First-principles data

tetragonal Al3Mn4Si (space group #123), +1.5% biaxial strain in the (001) plane; GGA-PBEsol; lowest optical phonon at the zone centre (negative if imaginary) 126.0 cm⁻¹
hexagonal CsI (space group #194); DFT-LDA; energy relative to the CsCl type structure 115.8 meV/atom
orthorhombic Ag5SnZn2 (space group #71); r²SCAN; states at the Fermi level 0.28 per eV per atom
BaSrRh2In4 (space group Amm2); r²SCAN; reflectance (450 nm) 44 %; reflectance (550 nm) 50 %; reflectance (633 nm) 52 %; reflectance (650 nm) 54 %
tetragonal CaF8HfLi2 (space group #82); r²SCAN; energy above hull 0.0 meV/atom; cohesive energy 5.41 eV/atom; density 4.70 g/cm³; formation energy with spin-orbit coupling -3.860 eV/atom
rhombohedral Cl8Co2Cs3 (space group #166); r²SCAN+U+rVV10; magnetic moment 0.0 μB/atom
orthorhombic RhS3Sb (space group #62); r²SCAN; rms displacement at 298 K (S, a) 0.090 Å; rms displacement at 298 K (S, b) 0.078 Å; rms displacement at 298 K (S, c) 0.086 Å
monoclinic Au2InSb (space group #11); GGA-PBEsol; density of states within about 0.2 eV of the Fermi level 0.423 states/eV per atom
orthorhombic BrCGd2N3 (space group #65); r²SCAN; volume 17 Å³/atom
monoclinic CaN4PmRe (space group #11); r²SCAN; nearest neighbours (Re–N) 1.78 Å; nearest neighbours (Ca–N) 2.35 Å; nearest neighbours (Pm–N) 2.44 Å
rhombohedral CaCl6In2Mn (space group #148); r²SCAN+U+rVV10 shifted to the HSE06 gap; onset of direct absorption at 1 per μm 4.42 eV; calculated onset above band gap 0.04 eV; onset of direct absorption at 10 per μm 4.49 eV; direct absorption at 589 nm 0.00 per μm; efficiency of an ideal solar cell 0.5 μm thick by direct absorption 0.0 %
orthorhombic CrF8Fe2NaO (space group #62); r²SCAN+U; formation energy -2.7 eV/atom
monoclinic Fe6Li9O32P8V (space group #6); HSE (remark: the magnetic order is undecided); magnetic moment 0.0 μB/atom
cubic Sc3SeTe3 (space group #214); r²SCAN+rVV10; plasma frequency 2.58 eV; rms Fermi velocity 3.72 ×10⁵ m/s; resistivity times mean free path 28.7 ×10⁻¹⁶ Ω m²
tetragonal ClTe2Tl5 (space group #140); r²SCAN+rVV10; shear modulus 11.9 GPa; Young's modulus 31.1 GPa; Poisson ratio 0.30; density 8.51 g/cm³; hydrostatic bulk modulus 26.4 GPa; universal anisotropy index 0.04
hexagonal GaNi2Zr (space group #194); r²SCAN; field gradient Vzz (Ni) -2.79 ×10²¹ V/m²; field gradient's asymmetry (Ni) 0.00; quadrupole coupling size (Ni) 10.9 MHz; highest NQR line (Ni) 5.47 MHz; field gradient Vzz (Zr) -5.47 ×10²¹ V/m²; field gradient's asymmetry (Zr) 0.00
hexagonal GaPtU (space group #189), Si_Ga, 16.7% Si; SCAN+rVV10; density of states within about 0.4 eV of the Fermi level 1.676 states/eV per atom; spin polarisation near the Fermi level 75.04 %; net spin moment of the cell 13.3 μB; largest spin moment on one atom 2.142 μB
triclinic Cs2GeLi2O4 (space group #2), conduction-band electrons; HSE06 + spin-orbit coupling; highest power factor over relaxation time (300 K) 2.6 ×10¹⁰ W/(m K² s); highest power factor over relaxation time (600 K) 7.3 ×10¹⁰ W/(m K² s); highest power factor over relaxation time (900 K) 13 ×10¹⁰ W/(m K² s)
rhombohedral CaCo9Mg2 (space group #166); r²SCAN; elastic constant (C11) 164 GPa; elastic constant (C12) 78.0 GPa; elastic constant (C13) 97.4 GPa; elastic constant (C33) 234 GPa; elastic constant (C44) 62.5 GPa; elastic constant (C14) 16.7 GPa
amorphous Ti59Ba24Ta17 oxide; r²SCAN with HSE06's shift (remark: a learned potential made the glass); calculated Tauc gap 4.334 eV; refractive index at 633 nm 2.147
cubic GaInSnZn (space group #216); r²SCAN; permittivity at 633 nm (ε1) -52; permittivity at 633 nm (ε2) 15
amorphous Ba30Si30Zr22La18 oxide; r²SCAN+rVV10 (remark: a learned potential made the glass); harmonic heat capacity (100 K) 0.195 J/(g K); harmonic heat capacity (150 K) 0.271 J/(g K); harmonic heat capacity (200 K) 0.328 J/(g K); harmonic heat capacity (250 K) 0.371 J/(g K); harmonic heat capacity (300 K) 0.404 J/(g K); harmonic heat capacity (400 K) 0.448 J/(g K)
orthorhombic Fe2KSe3 (space group #63), at 300 K; r²SCAN; frequency below which heat is carried (50%) 79 cm-1; frequency below which heat is carried (90%) 250 cm-1
cubic CGaMn3 (space group #221); r²SCAN; permittivity at 633 nm (ε1) 1.3; permittivity at 633 nm (ε2) 20
LiAgPbSnS2Se2 (space group P1); r²SCAN; mean distance from Ag to its 4 nearest neighbours 2.659 Å
monoclinic NbW (space group #11); r²SCAN; density 13.70 g/cm³; mean distance to the nearest neighbour 2.770 Å; lattice constant a 2.786 Å; lattice constant b 4.545 Å; lattice constant c 5.376 Å; β of the conventional cell 99.82 °
orthorhombic HfO7Pu3 (space group #63); r²SCAN+U; calculated least direct gap 0.25 eV; calculated band gap with spin-orbit coupling 0.23 eV
quartz-type AlAsO4; r²SCAN; rms displacement along one axis at 298 K (Al) 0.097 Å; rms displacement along one axis at 298 K (As) 0.094 Å; rms displacement along one axis at 298 K (O) 0.124 Å
coesite (O2Si) (space group #15); r²SCAN; hole mass (at 18° from c) 2.3 m_e; hole mass (along b) 3.4 m_e; hole mass (at 18° from the normal to the bc plane) 9.1 m_e
rhombohedral O6RhSr2Zn (space group #148); HSE; calculated least direct gap 1.17 eV
orthorhombic Nb2O14S3 (space group #33), C_O, site 4a at 0.21 0.47 0.04, in the growth that favours it most; r²SCAN with HSE06 band edges; formation energy with Fermi level at valence band top (charge +2) 0.23 eV; formation energy with Fermi level at valence band top (charge +1) 2.18 eV; formation energy with Fermi level at valence band top (charge 0) 5.53 eV; formation energy with Fermi level at valence band top (charge -1) 9.28 eV; formation energy with Fermi level at valence band top (charge -2) 13.81 eV
rhombohedral S4Sb2Sr3Te2 (space group #166); r²SCAN+rVV10; volume 29 Å³/atom